First-principles data

compound  symmetry  case  theory  remark  result
trigonal CaPdIrO6  P-31c  -  r2SCAN  -  F_vib(50 K) 70 meV per atom; F_vib(100 K) 69 meV per atom; F_vib(200 K) 60 meV per atom; F_vib(298 K) 45 meV per atom; F_vib(600 K) -38 meV per atom; F_vib(1000 K) -202 meV per atom
orthorhombic Y5Ge6  Cmmm  -  r2SCAN  -  N_4d(EF) of Y in states/(eV·Y atom) 0.51; N_4s(EF) of Ge in states/(eV·Ge atom) 0.027; N_4p(EF) of Ge in states/(eV·Ge atom) 0.21
rhombohedral HfTiCN  R3m  -  r2SCAN  -  average interband dielectric loss factor ε″ over the 800–2500 nm band 4.6
amorphous Ge0.25Te0.27S0.48  -  -  r²SCAN+rVV10  a learned potential made the glass; this method failed its lab check; its conductivities tend to be low  Allen-Feldman thermal conductivity at 100 K 0.126 W/(m·K); Allen-Feldman thermal conductivity at 150 K 0.138 W/(m·K); Allen-Feldman thermal conductivity at 200 K 0.144 W/(m·K); Allen-Feldman thermal conductivity at 250 K 0.147 W/(m·K); Allen-Feldman thermal conductivity at 400 K 0.152 W/(m·K); Allen-Feldman thermal conductivity at 500 K 0.153 W/(m·K)
cubic SiTe2 (silicon ditelluride)  Pa-3  ε_[111] = -0.8%, uniaxial  OFR2  -  density of electronic states g(E) within roughly 0.4 eV on either side of the Fermi level 0.572 states/eV per atom
cubic FeNi3(100)/tetragonal Ta4N5(001) interface  -  -  r²SCAN+rVV10  -  work of separation 3.04 J/m2; minimum interfacial distance 1.99 Å; ΔΦ (FeNi3 relative to Ta4N5) 2.09 eV
tetragonal Sr2CaAu4Sn3  P-4m2  -  r2SCAN  -  ρλ along the worst axis 19.6 ×10⁻¹⁶ Ω m²
Rh4Zn2GaGe  P4/mmm  -  r2SCAN  -  heat of formation -0.63 eV per atom